## cubic InAuMgLi (space group F-43m), wavelength: 633, thickness: 10
DFT (PBEsol) results
polarised reflectance contrast ΔR at 633 nm: 0 points

## hexagonal Mg3CaB4 (space group P-6m2), wavelength: 633, thickness: 10
DFT (PBEsol) results
polarised reflectance contrast ΔR at 633 nm: 9 points

## monoclinic Hf3BaS6 (space group C2/m), wavelength: 633, thickness: 10
DFT (PBEsol) results
polarised reflectance contrast ΔR at 633 nm: 9 points
spectrally averaged (400–700 nm) volume-normalised absorption of a small nanosphere in water: 10.0 μm² per μm³
spectrally averaged (700–1350 nm) volume-normalised absorption of a small nanosphere in water: 16.8 μm² per μm³
imaginary part of the interband dielectric function averaged over 800–2500 nm: 0.2

## tetragonal Zn5Pt11Pd8 (space group P4/mmm)
r2SCAN meta-GGA results
polarised reflectance contrast ΔR at 633 nm: 2 points
imaginary part of the interband dielectric function averaged over 800–2500 nm: 61.6
spectrally averaged (700–1350 nm) volume-normalised absorption of a small nanosphere in water: 3.1 μm² per μm³
spectrally averaged (400–700 nm) volume-normalised absorption of a small nanosphere in water: 16.0 μm² per μm³

## trigonal HgK4C16 (space group P-3m1), wavelength: 633, thickness: 10
DFT (PBEsol) results
polarised reflectance contrast ΔR at 633 nm: 43 points
CIELAB a* − b*: -35

## Li2PtH2 (space group Immm), wavelength: 633, thickness: 10
r2SCAN meta-GGA results
polarised reflectance contrast ΔR at 633 nm: 72 points